[EAM (force field)] Cu3 Ni1 Pt2 [Pmmm, #47]: lowest optical phonon frequency at Γ (imaginary shown as negative) = 47.76 cm-1
[hybrid DFT (HSE06)] Cr1 Fe3 Pt12 [P4/mmm, #123]: calculated band-gap energy = 0.00 eV
[r2SCAN+rVV10] mackinawite (FeS): VB1–VB2 splitting in the spin channel of the VBM = 0.52 eV
[PET-OMat-S+D3(BJ) (machine-learned potential)] As4S3Te3 [Cm]: mean atomic volume = 23.9 A^3/atom
[DFT (r2SCAN)] V6Cr2Mo3In [Immm]: cell length a = 4.304 angstrom, unit cell dimension b = 6.111 angstrom, c-axis length = 12.78 angstrom, D_calc = 8.023 g/cc, mean nearest-neighbour distance = 2.557 angstrom, minimum first-shell distance around Mo = 2.539 angstrom
[r2SCAN+rVV10 with HSE06 band edges] Pnma SnS(100) on F-43m GaP(110): conduction band discontinuity ΔE_c (positive if higher in the film) = -0.73 eV
[rMS-RPBEl] Sc1 Si1 Y1 [I4/mmm, #139]: mean density of states in a window of roughly ±0.2 eV centred on E_F = 1.129 states/eV per atom
[r2SCAN+rVV10 and PBEsol+U] Ag1 Cr1 P2 S6 [P2/c, #13]: static dielectric constant = 11.7
[r2SCAN+U] F5 La1 V1 [C2/c, #15]: average on-site plus induced spin moment μ_s per V = 3 μ_B
[DFT (r2SCAN)] Ag2 In1 Mn1 S4 [I-4, #82] (remark: metallic, and in good metals electrons carry most of the heat): K/μ = 5.50, longitudinal speed of sound = 4.05 km s⁻¹, speed of sound (transverse waves) = 1.55 km s⁻¹, v_m = 1.76 km s⁻¹, Debye temperature T_D = 184 K, minimum lattice thermal conductivity κ_min = 0.49 W/(m K)
[DFT (r2SCAN)] AlSr on amorphous HfSiO4 (remark: a learned potential made the glass): vacuum WF of the gate electrode with the dielectric removed = 2.63 eV, work of adhesion W_ad for rigid separation = 2.45 J/m²
[DFT (r2SCAN)] Ge6 Ir7 Sc4 [Im-3m, #229]: 3d-projected electron count per Sc site in the occupied bands = 1.8, normalized first moment of the occupied Sc 3d projected density of states about E_F = -2.97 eV, 5d-projected electron count per Ir site in the occupied bands = 8.0, normalized first moment of the occupied Ir 5d projected density of states about E_F = -3.18 eV, 4s-projected electron count per Ge site in the occupied bands = 1.4, normalized first moment of the occupied Ge 4s projected density of states about E_F = -9.61 eV
[r2SCAN+rVV10] Br3 Li1 Na2 [Immm, #71]: effective hole mass parallel to a = 1.4 mₑ, m_h* along b = 2.2 mₑ, c-axis hole effective mass = 4.1 mₑ
[r2SCAN+U] FrMnInF6 [Imma]: VB1–VB2 splitting in the spin channel of the VBM = 0.36 eV
[r2SCAN+U+rVV10] F4 Mn1 Sn1 [C2, #5]: absolute value of the spin moment μ_S at the Mn site (SOC included) = 4.22 μ_B
[r2SCAN+rVV10] Cl6 Cs1 Pu1 Zn1 [P312, #149]: DOS effective mass m_d* of the conduction band = 12 mₑ, effective density of states for electrons at room temperature = 1e+21 cm^-3, ΔE to next CB (same spin) = 0.01 eV, energy distance to the bottom of the conduction band of opposite spin = 1.55 eV, hole DOS effective mass = 23 mₑ, effective valence band density of states (300 K) = 2.7e+21 cm^-3
[HSE06+SOC] Cu2ZnSnTe2Se2 [Fmm2], electrons: S (600 K, doping 1e+18 cm⁻³) = -128 uV/K, S (600 K, doping 1e+19 cm⁻³) = -206 uV/K, S (600 K, doping 1e+20 cm⁻³) = -84 uV/K
[DFT (r2SCAN)] SrZrTeO6 [P312]: ΔE_f = -2.60 eV per atom
[r2SCAN+rVV10] P2 Sb1 [C2/m, #12]: nearest-neighbour spacing d(P–P) = 2.20 angstrom, shortest Sb–P distance = 2.59 angstrom
[r2SCAN+SOC] Co2 Ni1 Rh3 [Cmmm, #65]: nickel orbital moment m_orb for S ∥ c = 0.062 μ_B, Ni orbital moment for magnetization along the a axis = 0.055 μ_B
[HSE06+SOC] La3RhO6 [R-3], electrons (remark: The electrons are so heavy that they may hop rather than move in bands, which the calculation assumes): S (900 K, doping 1e+18 cm⁻³) = -813 uV/K, S (900 K, doping 1e+19 cm⁻³) = -615 uV/K, S (900 K, doping 1e+20 cm⁻³) = -416 uV/K, S (900 K, doping 1e+21 cm⁻³) = -213 uV/K
[r2SCAN+rVV10] Ge3 S2 Se1 [P21/m, #11]: energy above the convex hull = 64 meV atom⁻¹, cohesive energy E_c = 3.72 eV per atom, D_calc = 4.60 g/cc
[DFT (r2SCAN)] Cd1 O12 S3 Ti1 [R3c, #161]: hole effective mass in the ab plane = 23 mₑ, c-axis hole effective mass = 6.6 mₑ
[rVV10] GaBr2I [P-1], at 4 GPa: mean atomic volume = 28.9 A^3/atom